First-principles data

formula & symmetry & method & result \\
\hline
Co$_{2}$P$_{2}$Y & #69 & r2SCAN+rVV10 & unit cell volume (20 atoms) 272.7 Å³ \\
SiTe$_{2}$Tl & #55 & DFT-r2SCAN & volume of the conventional unit cell 557.1 Å³; number of atoms in the cell 16 \\
AlGa$_{2}$P$_{3}$ & #119 & GFN1-xTB (tight binding) & cell volume 265.3 Å³; number of formula units Z 2 \\
S$_{10}$Sn$_{3}$Zr$_{2}$ & #164 & rVV10 & cell volume 350.8 Å³; number of atoms in the cell 15 \\
BaMnNO & #129 & DFT-r2SCAN & conventional cell volume 119.7 Å³; number of formula units Z 2 \\
As$_{2}$BeK$_{4}$ & #166 & r2SCAN+rVV10 & unit cell volume (hexagonal axes, 21 atoms) 706.6 Å³ \\
BiSiTe$_{3}$ & #162 & r2SCAN+D4 & conventional cell volume (Z = 2) 340.7 Å³ \\
PdNiIn2 & Fm-3m & OFR2 & volume of the conventional unit cell (Z = 4) 258.3 Å³ \\
Cd$_{2}$Cu$_{4}$MgMn & #123 & PET-OMat-S (machine-learned potential) & unit cell volume 121.9 Å³; number of atoms in the cell 8 \\
Fe$_{4}$Mn$_{3}$Pd & #99 & DFT-r2SCAN & cell volume (8 atoms) 106.3 Å³; volume per atom 13.29 Å³ \\
AgCuZnSnSe4 & I-4 & DFT-r2SCAN & unit-cell volume (Z = 2) 394.4 Å³ \\
CsNbO$_{3}$ & #160 & DFT-PBEsol & unit cell volume (hexagonal axes) 222.3 Å³; number of atoms in the cell 15; volume per atom 14.82 Å³ \\